DFT results

- hexagonal ScPdGe (101̄0) surface [P6̄2m], Pd-terminated, with Ge beneath and, on the other side, ScPdGe-terminated, with Pd beneath: r²SCAN average surface formation energy 1.64 J m⁻², azimuthally averaged mean surface stress (tensile > 0) 1.5 N/m
- tetragonal YMgSn₂ [I4̄2m]: r²SCAN mean imaginary part of the interband dielectric function from 800 to 2500 nm 37
- spinel Y₂MgTe₄: r²SCAN modulus of rigidity (G) 15 GPa, Young's modulus of elasticity 41 GPa
- monoclinic BaPd(PO₄)₂ [C2/m]: HSE computed smallest direct gap 3.00 eV, computed electronic band gap E_g with SOC included 2.62 eV
- Ti4P3 on O-terminated diamond(001): r2SCAN with HSE06 band edges (remark: this method failed its lab check) Schottky barrier to the conduction band 3.01 eV, Schottky barrier to the valence band 2.29 eV
- monoclinic Ca₂FeIrO₆ [P2₁/c]: r2SCAN+U (remark: Some of its fitted couplings may be false, so none of these values can be relied on) average iron spin moment with its induced spin polarisation included 5 μ_B, average iridium spin moment with its induced spin polarisation included 2 μ_B
- monoclinic ordered ZnGa₁.₅Al₀.₅ [P2₁/m]: r²SCAN aluminum electric field gradient (V_zz) 0.90 ×10²¹ V/m², asymmetry parameter of the electric field gradient at Al 0.44, Al quadrupolar coupling magnitude 3.18 MHz, frequency of the uppermost Al NQR line 0.921 MHz
- Cd2Sn2PSb3 [C2], In substituting for Sn, 1 in 8: PET-OMat-S (machine-learned potential) ΔE_sub 0.00 eV
- monoclinic Sn₆Te₅Se [C2/m]: r2SCAN+rVV10 average net Bader charge per Sn atom 0.72 e, average net Bader charge per Te atom -0.69 e, average net Bader charge per Se atom -0.89 e
- Ti3MoGa2 [Cmmm]: r2SCAN, harmonic max. phonon freq. (r2SCAN) 331 1/cm, lowest phonon frequency at cell-doubling wave vectors from r2SCAN (negative values denote imaginary modes) 48 1/cm, top-to-bottom frequency ratio of the lowest-lying gap in the r2SCAN phonon spectrum (set to 1 in the absence of a gap) 1.00
- tetragonal FePd₇ [I4/mmm]: r2SCAN+rVV10 V/N 14.5 Å³ per atom
- Ca2RhSnO6 [P21/c], at 300 K: r²SCAN frequency ω at which the normalized cumulative κ_L of 100 nm grains reaches 50% 95 1/cm, frequency ω at which the normalized cumulative κ_L of 100 nm grains reaches 90% 240 1/cm